PET-OMat-S (machine-learned potential) predicts that RuAuAg2 [Pmm2] has a unit cell volume (4 atoms) of 66.84 Å³ and a volume per atom of 16.71 Å³. r2SCAN gives Ba2LuAsO6 [Fm-3m] a unit-cell volume (40 atoms) of 538.1 Å³. PBEsol predicts that Ni2TeSe [P-6m2] has a unit cell volume of 64.96 Å³, a number of formula units Z of 1 and a volume per atom of 16.24 Å³. HSE06 gives CdHgTe2 [P4/mmm] a conventional cell volume of 112.1 Å³ and a number of formula units Z of 1. PBEsol predicts that Cu3MoN4 [Pmn21] has a cell volume (16 atoms) of 174.3 Å³. r2SCAN gives CaLaCo2 [Amm2] a volume of the conventional unit cell of 187.7 Å³, a number of atoms in the cell of 8 and a volume per atom of 23.46 Å³. PBEsol predicts that RuNi5 [Amm2] has a unit cell volume of 131.8 Å³ and a number of atoms in the cell of 12. r2SCAN predicts that Co2Fe2O3N [Cmm2] has a unit-cell volume of 182.4 Å³, a number of atoms in the cell of 16 and a volume per atom of 11.40 Å³. r2SCAN gives CdSn4S2Se3 [R3m] a unit cell volume (hexagonal axes, Z = 3) of 1050 Å³. PBE predicts that PtCuAl3 [P3m1] has a unit cell volume of 78.94 Å³ and a number of atoms in the cell of 5. r2SCAN gives AuSn5Ge [Cm] a volume of the conventional unit cell of 752.1 Å³, a number of formula units Z of 4 and a volume per atom of 26.86 Å³. PBEsol gives cubic RbMnF3 a unit cell volume (Z = 1) of 74.46 Å³. SevenNet-l3i5 (machine-learned potential) predicts that NbNi [P4/mmm] (remark: doubtful: it relaxed to a cell whose proportions differ from the given one's by over 8%) has a cell volume of 29.06 Å³, a number of atoms in the cell of 2 and a volume per atom of 14.53 Å³. r²SCAN+D3(BJ)-ATM gives BeZn2OTe2 [P63mc] a conventional cell volume of 248.3 Å³ and a number of formula units Z of 2. PBEsol gives AgNi2Sn [Fm-3m] a cell volume V of 225.3 Å³, a number of formula units Z of 4 and a volume per atom of 14.08 Å³. PET-OMAD-S (machine-learned potential) gives CdPtSi [Pnma] a unit-cell volume of 197.6 Å³ and a number of formula units Z of 4.